Formula, Symmetry, Functional, Second-order elastic constant C11 [GPa], Second-order elastic constant C12 [GPa], Second-order elastic constant C13 [GPa], Second-order elastic constant C33 [GPa], Second-order elastic constant C44 [GPa], Second-order elastic constant C66 [GPa]
Cu4Au4Ge, I4/mmm, r2SCAN, 162, 128, 132, 156, 31.9, 21.5